| Compound | Space group | System | Functional | Remark | Formation energy for EF in the middle of the band gap [eV] |
|---|---|---|---|---|---|
| Pb6B10O21 | P-1, No. 2 | point defect V_O, Wyckoff 2i, x = 0.35, y = 0.42, z = 0.2, growth conditions giving the defect its lowest formation energy | r2SCAN with HSE06 band edges | further charges may be stable | 1.56 |
| SnSiSe3 | P21/c, No. 14 | point defect N_Se, at (0.51, 0.72, 0.81), Wyckoff 4e, for the growth condition that minimizes the defect's E_f | r2SCAN+rVV10 with HSE06 band edges | further charges may be stable | 1.56 |